Computed values

When Ge$_{4}$Y$_{5}$ in Cmce is calculated with r2SCAN, the highest phonon energy ħω_max is 24 meV.
We ran PBEsol on monoclinic B$_{3}$Ni$_{4}$ and found that its highest phonon energy ħω_max is 91 meV.